Simulation summary

Crystal; Symmetry; Theory; E above hull [meV/atom]; Cohesive energy (E_coh) [eV per atom]; DOS(E_F) [per eV per atom]; Sommerfeld constant without mass enhancement [mJ/(mol K²)]; Mass density [g/cm3]
Br2Cl; Cmcm, no. 63; r²SCAN+rVV10; 122; 1.40; 0.36; 2.52; 3.54